According to r2SCAN+U shifted to the HSE06 gap, AgNiF6 (space group R-3) has a long-wavelength refractive index of 3.16, an electronic contribution to the dielectric constant of 9.98, an index of refraction n for 589 nm light of 1.23, a long-wavelength birefringence of 0.073, a birefringence value (Δn) at λ = 589 nm of 0.410 and a photon energy at which the direct absorption coefficient reaches 1 μm⁻¹ of 0.85 eV.
At the DFT (r2SCAN) level, Pb incorporated on Ge or Si sites at the boundary between the Si0.75Ge0.25 layer and the underlying Si(001) (areal density 0.84 × 10¹⁴ cm⁻²) (remark: the alloy is an ordered stand-in) shows a segregation energy from bulk Si of -0.03 eV, an E_seg (relative to bulk Si0.75Ge0.25) of -0.01 eV and a change in ΔEv and ΔEc (Si0.75Ge0.25 − Si) of 0.00 eV.
According to DFT (r2SCAN), Nb2Ru3Ge2 (space group R3m) has a calculated energy band gap of 0.27 eV.
According to r2SCAN+rVV10 with HSE06 band edges, SiO2(100) [P41212]/Ca2SnO4(101) has a barrier height for holes going from the film to the substrate of -1.78 eV and a barrier height for electrons going from the substrate to the film of 1.30 eV.
At the DFT (r2SCAN) level, Ta3PtN (space group Cmcm) shows a stiffness matrix element C11 of 352 GPa, a stiffness matrix element C12 of 226 GPa, a stiffness matrix element C13 of 248 GPa, a stiffness matrix element C22 of 389 GPa, a stiffness matrix element C23 of 193 GPa and a stiffness matrix element C33 of 433 GPa.
At the DFT (r2SCAN) level, Ni21Zn2B20 (space group I4/mmm) shows a Drude plasma energy ħΩ_p of 1.95 eV, a √⟨v_F²⟩ of 2.15 ×10⁵ m/s, a product of resistivity and mean free path of 30.2 ×10⁻¹⁶ Ω m², a lowest free-carrier plasma energy of 1.79 eV, a largest principal plasma frequency of 2.03 eV and a product of bulk resistivity and mean free path (ρ0λ) along the optimal axis of 28.3 ×10⁻¹⁶ Ω m².
According to r2SCAN+rVV10 with HSE06 band edges, a Te atom occupying a Sb lattice site (TeSb) in 2H-GaSb (under the most favorable growth conditions for the defect) has a defect formation enthalpy with the Fermi energy at midgap of 0.63 eV.
At the r2SCAN+rVV10 level, La6As5Se (space group C2/m) shows a Drude plasma energy ħΩ_p of 2.83 eV, a √⟨v_F²⟩ of 6.56 ×10⁵ m/s, a product of resistivity and mean free path of 40.6 ×10⁻¹⁶ Ω m², a lowest free-carrier plasma energy of 2.73 eV, a largest principal plasma frequency of 2.92 eV and a product of bulk resistivity and mean free path (ρ0λ) along the optimal axis of 37.5 ×10⁻¹⁶ Ω m².
At the DFT (r2SCAN) level, SiGe (space group P3m1) (biaxial ε∥ = +3%, (0001) plane) shows an a-axis length of 4.032 Å, a c of 15.92 Å, a calculated density of 3.732 g/cm^3, an average nearest-neighbor distance ⟨dNN⟩ of 2.413 Å, a minimum first-shell coordination distance d_min of Si of 2.404 Å and a maximum distance from Si to its first-shell neighbors of 2.454 Å.
According to r2SCAN+rVV10, Ba6IrP2I3 (space group C2/m) has an iodine 5p occupation number per atom of 5.7 and an occupied I 5p band center relative to the valence band maximum of -3.29 eV.
According to r2SCAN+rVV10, Tl2CO3 (space group C2/m) has an average volume per atom of 17.1 Å^3/atom.
At the OFR2 level, MgNiO2 (space group P4/mmm) (remark: doubtful: it includes the strain energy of another functional's geometry) shows an enthalpy of formation of -1.80 eV/atom.